Calculated properties

[r²SCAN+rVV10] BaLa2S4 (I-42d): mass-specific isochoric heat capacity at 298 K = 0.303 J/g·K
[r2SCAN] Pb2UTeO8 (P21/c): mass-specific isochoric heat capacity at 298 K = 0.264 J/g·K
[r²SCAN+rVV10] rhombohedral MgSe (R3m): mass-specific isochoric heat capacity at 298 K = 0.443 J/g·K
[r2SCAN] clinohedrite (CaZnSiO4·H2O): mass-specific isochoric heat capacity at 298 K = 0.712 J/g·K
[r²SCAN+rVV10] trigonal Ca2SrAs2 (P-3m1): mass-specific isochoric heat capacity at 298 K = 0.375 J/g·K
[r2SCAN] monoclinic ordered Na1.5Li0.5PbO3 (C2/m): mass-specific isochoric heat capacity at 298 K = 0.431 J/g·K
[r2SCAN] double perovskite PtMgLa2O6: mass-specific isochoric heat capacity at 298 K = 0.334 J/g·K
[r2SCAN] orthorhombic LiO3 (Imm2): mass-specific isochoric heat capacity at 298 K = 1.35 J/g·K
[r²SCAN+U] CaFe2O4 (Cmcm): mass-specific isochoric heat capacity at 298 K = 0.641 J/g·K
[r²SCAN+rVV10] monoclinic Ba2GeSe4 (P21/m): mass-specific isochoric heat capacity at 298 K = 0.253 J/g·K
[r2SCAN] CuBeGaSe3 (Cm): mass-specific isochoric heat capacity at 298 K = 0.356 J/g·K
[r²SCAN+rVV10] rhombohedral HoTlSe2 (R-3m): mass-specific isochoric heat capacity at 298 K = 0.185 J/g·K